Compound & Space group & Theory & Result \\
\hline
IrGe$_{2}$ & Cmce & r²SCAN & unit-cell volume 394.1 Å³; number of atoms in the cell 24 \\
Cu$_{2}$Au$_{6}$Zn & P4$_{2}$/mnm & r²SCAN & unit-cell volume 284.4 Å³; number of atoms in the cell 18 \\
Ni$_{6}$MoSi$_{6}$ & P6/mmm & r²SCAN & unit-cell volume 150.5 Å³; number of formula units Z 1; volume per atom 11.57 Å³ \\
Li$_{2}$(N$_{3}$)Cl & C2/m & r²SCAN & unit-cell volume 160.8 Å³; number of formula units Z 2; volume per atom 13.40 Å³ \\